Computed values

Compound  Symmetry  Theory  Result
BaCu2As2  P4/mmm  GGA-PBEsol  cell volume (Z = 1) 100.4 Å³
Na3C26(BH4)2  P3  r2SCAN+rVV10  unit-cell volume (Z = 2) 741.0 Å³